Calculated properties

[DFT (r2SCAN)] LaCu2Zn3 (P6/mmm): energy above hull = 0.0 meV/atom, cohesive energy = 3.00 eV/atom, states at Fermi level = 0.47 per eV per atom, unenhanced Sommerfeld coefficient = 6.72 mJ/(mol K²), density = 7.61 g/cm³
[DFT (r2SCAN)] Mg2ZrCu9 (R-3m): energy above hull = 27 meV/atom, cohesive energy = 3.78 eV/atom, states at Fermi level = 0.53 per eV per atom, unenhanced Sommerfeld coefficient = 15.0 mJ/(mol K²), density = 7.16 g/cm³